DFT results

According to DFT (r2SCAN), ZnAl [R-3m] has a field gradient Vzz (Zn) of -1.37 ×10²¹ V/m², a field gradient's asymmetry (Zn) of 0.00, a quadrupole coupling size (Zn) of 4.03 MHz, a highest NQR line (Zn) of 1.21 MHz, a field gradient Vzz (Al) of 0.25 ×10²¹ V/m² and a field gradient's asymmetry (Al) of 0.00.
According to DFT (r2SCAN), tetragonal Y-Pd-Au compound Y5Pd2Au [I4/mcm, #140] has a field gradient Vzz (Pd) of -6.41 ×10²¹ V/m², a field gradient's asymmetry (Pd) of 0.01, a quadrupole coupling size (Pd) of 102 MHz and a highest NQR line (Pd) of 30.7 MHz.